First-principles data

Task: estimate the r2SCAN result for Ti4NbRu5 (space group No. 123).
Answer: electrons per atom (filled shells, Ti 3d) 2.7, band centre from the Fermi level (filled shells, Ti 3d) -2.92 eV, electrons per atom (filled shells, Nb 4d) 4.1, band centre from the Fermi level (filled shells, Nb 4d) -3.42 eV, electrons per atom (filled shells, Ru 4d) 7.4 and band centre from the Fermi level (filled shells, Ru 4d) -3.27 eV

Q: What does r2SCAN give for Zn2BeO3 (space group No. 44)?
A: The energy above hull is 64 meV/atom, the cohesive energy is 4.56 eV/atom and the density is 5.25 g/cm³.

Task: estimate the r2SCAN result for HfNi2Si2 (space group No. 129).
Answer: states at Fermi level with spin-orbit coupling 0.36 per eV per atom and cohesive energy with spin-orbit coupling 5.66 eV/atom

Task: estimate the r2SCAN+rVV10 result for zinc-blende BP (space group F-43m).
Answer: energy of formation -0.49 eV/atom
Experimentally, BP (F-43m) has a formation enthalpy of -0.598 eV/atom (cubic, 298 K).

Task: estimate the r2SCAN+rVV10 result for ScInTe3 (space group No. 36) (temperature: 300 K).
Answer: cubic forces at classical thermal displacements percent of harmonic 21, four phonon percent of heat carrying phonons scattering 12 and tunnelling percent of conductivity 2

Task: estimate the r2SCAN result for Cs5TlPb8 (space group No. 166).
Answer: energy above hull 14 meV/atom, cohesive energy 2.32 eV/atom, density 6.67 g/cm³ and formation energy with spin-orbit coupling -0.362 eV/atom

Task: estimate the r2SCAN result for Rb (rubidium) (space group No. 229).
Answer: colour CIELAB (L*) 93, colour CIELAB (a*) -1, colour CIELAB (b*) 6 and colour CIELAB (C*) 6

Q: What does r2SCAN give for DyMg2Cu9 (space group P63/mmc)?
A: The field gradient Vzz (Mg) is 0.03 ×10²¹ V/m².

Q: What does r2SCAN give for CoMn2S4 (space group No. 227)?
A: The states at the Fermi level per eV per atom of its element (Co 3d) is 0.79, the states at the Fermi level per eV per atom of its element (Mn 3d) is 0.27 and the states at the Fermi level per eV per atom of its element (S 3p) is 0.22.

Task: estimate the r2SCAN result for Ti6TaIn (space group R-3m).
Answer: energy of formation -0.06 eV/atom

Task: estimate the HSE06 result for ordered CaSnTe1.5Se0.5 (space group No. 11).
Answer: calculated least direct gap 0.80 eV

Q: What does r2SCAN give for Ir3AuZn4 (space group I4/mmm)?
A: The interband ε2 (3 eV) is 11 and the interband ε2 (5 eV) is 8.0.

Q: What does r2SCAN+rVV10 give for HfMo2O8 (hafnium molybdate) (space group No. 163)?
A: The exfoliation energy is 31.7 meV/Å², the exfoliation energy is 84 meV/atom, the layer ionisation energy is 9.29 eV and the layer electron affinity is 5.19 eV.

Task: estimate the r2SCAN result for Ag4Zn2Si2Se3S5 (space group P1) (+3% uniaxial strain along [100]).
Answer: lowest optical phonon at the zone centre (negative if imaginary) 33.16 cm⁻¹, mean electronic relative permittivity 6.194 and long-wavelength refractive index (mean over directions) 2.489

Task: estimate the r2SCANh result for SrZn(CN2)2 (space group No. 68).
Answer: calculated band gap 4.80 eV

Q: What does r2SCAN+D3(BJ)-ATM give for C18H8N4O2 (space group No. 12) (+2% strain along [100], no Poisson relaxation)?
A: The energy relative to the unstrained cell is 0.307 meV/atom and the uniaxial stress, positive in tension is 0.487 GPa.